formula & symmetry & functional & calculated least direct gap [eV] \\
\hline
Cu$_{2}$O$_{3}$ & #43 & r2SCAN+U & 0.39 \\